First-principles data

We ran HSE06 with spin–orbit coupling on an In0.25Al0.5Ga0.25As0.625Sb0.375/AlAs1−xSbx (x = 0.625) heterostructure on In0.875Al0.125P(001) and found that its electron barrier from the first layer into the second is 0.023 eV, its hole barrier from the first layer into the second is 0.062 eV, its calculated first layer's gap is 1.240 eV and its calculated second layer's gap is 1.325 eV.
We ran HSE06 with spin–orbit coupling on a Hg0.125Cd0.875S0.25Se0.75/CdS1−xTex (x = 0.5625) heterostructure on ZnTe(001) and found that its electron barrier from the first layer into the second is 0.447 eV, its hole barrier from the first layer into the second is -0.501 eV, its calculated first layer's gap is 1.254 eV and its calculated second layer's gap is 1.200 eV.
We ran HSE06 with spin–orbit coupling on a ZnS1−xSex (x = 0.625)/Al0.875Ga0.125P0.6875Sb0.3125 heterostructure on Ge(110) (remark: this method failed a lab check: barrier for electrons) and found that its electron barrier from the first layer into the second is 0.114 eV.
When β-Ga2O3/β-Al0.5In0.5GaO3 on β-Ga2O3(001) is calculated with a dielectric-dependent hybrid with spin–orbit coupling, the electron barrier from the first layer into the second is -0.0594 eV, the calculated first layer's gap is 5.04 eV and the calculated second layer's gap is 4.81 eV.